DFT results

At the r²SCAN+rVV10 level, SrAgScTe3 (Cmcm, orthorhombic) shows a principal EFG component Vzz at the Sc site of 1.32 ×10²¹ V/m², an asymmetry parameter of the electric field gradient at Sc of 0.53, a magnitude of CQ(Sc) of 7.01 MHz and a highest Sc NQR frequency of 1.46 MHz. According to r2SCAN, NiRhPt6 (P4/mmm, tetragonal) has a principal EFG component Vzz at the Ni site of -6.90 ×10²¹ V/m², an asymmetry parameter of the electric field gradient at Ni of 0.00, a magnitude of CQ(Ni) of 27.0 MHz, a highest Ni NQR frequency of 13.5 MHz, a principal EFG component Vzz at the Rh site of -0.92 ×10²¹ V/m² and an asymmetry parameter of the electric field gradient at Rh of 0.00. According to r²SCAN+rVV10, SrLa4Se5 (C2/m) has a principal EFG component Vzz at the Sr site of 0.29 ×10²¹ V/m², an asymmetry parameter of the electric field gradient at Sr of 0.98, a magnitude of CQ(Sr) of 2.16 MHz and a highest Sr NQR frequency of 0.330 MHz. At the r2SCAN level, Sr2FeGa3 (P6_3/mmc, hexagonal) shows a principal EFG component Vzz at the Sr site of 4.31 ×10²¹ V/m², an asymmetry parameter of the electric field gradient at Sr of 0.00, a magnitude of CQ(Sr) of 31.8 MHz, a highest Sr NQR frequency of 5.30 MHz, a principal EFG component Vzz at the Fe site of -5.05 ×10²¹ V/m² and an asymmetry parameter of the electric field gradient at Fe of 0.00. According to r2SCAN, CaMgAuAl (Amm2) has a principal EFG component Vzz at the Mg site of -1.14 ×10²¹ V/m², an asymmetry parameter of the electric field gradient at Mg of 0.89, a magnitude of CQ(Mg) of 5.49 MHz, a highest Mg NQR frequency of 1.48 MHz, a principal EFG component Vzz at the Al site of 1.30 ×10²¹ V/m² and an asymmetry parameter of the electric field gradient at Al of 0.63. At the r2SCAN level, Ni5Pt6As (Immm, orthorhombic) shows a principal EFG component Vzz at the As site of 1.95 ×10²¹ V/m², an asymmetry parameter of the electric field gradient at As of 0.65, a magnitude of CQ(As) of 14.7 MHz and a highest As NQR frequency of 7.83 MHz. According to r2SCAN, RbRuOsO6 (Imma, orthorhombic) has a principal EFG component Vzz at the Rb site of -1.70 ×10²¹ V/m², an asymmetry parameter of the electric field gradient at Rb of 0.76, a magnitude of CQ(Rb) of 5.49 MHz, a highest Rb NQR frequency of 2.99 MHz and a principal EFG component Vzz at the Ru site of -4.59 ×10²¹ V/m². According to r²SCAN+rVV10, NbICl3 (Immm) has a principal EFG component Vzz at the Nb site of -3.43 ×10²¹ V/m², an asymmetry parameter of the electric field gradient at Nb of 0.66, a magnitude of CQ(Nb) of 26.6 MHz, a highest Nb NQR frequency of 4.27 MHz, a principal EFG component Vzz at the I site of -31.6 ×10²¹ V/m² and an asymmetry parameter of the electric field gradient at I of 0.09.